Simulation summary

We ran r²SCAN+rVV10 on NaNpSe2 (R-3m) and found that its magnitude of the Np spin magnetic moment with spin-orbit coupling is 3.61 μB and its total ms (with SOC) is 3.88 μB per formula unit.
When potassium hexabromoosmate (I4/mmm, #139) is calculated with r²SCAN+rVV10, the magnitude of the Os spin magnetic moment with spin-orbit coupling is 1.15 μB.
We ran r²SCAN+U on Au2CoF8 (P21/c, #14) and found that its magnitude of the Co spin magnetic moment with spin-orbit coupling is 2.63 μB.
We ran r²SCAN on RaAmC2O6F (R-3m, #166) and found that its magnitude of the Am spin magnetic moment with spin-orbit coupling is 5.27 μB and its total ms (with SOC) is 5.83 μB per formula unit.